Simulation summary

[r2SCAN] tetragonal CLa₂NiPt (P4/mmm, No. 123): electronic density of states at the Fermi level N(E_F) = 0.47 per eV per atom